{"formula": "orthorhombic GaNd₂Ni₂", "sg": "#71", "xc": "DFT-PBEsol", "density of states within about 0.2 eV of the Fermi energy [states/eV per atom]": 2.715, "spin polarization near the Fermi level [%]": 72.61, "largest single-site spin moment (m_max) [μ_B]": 3.074}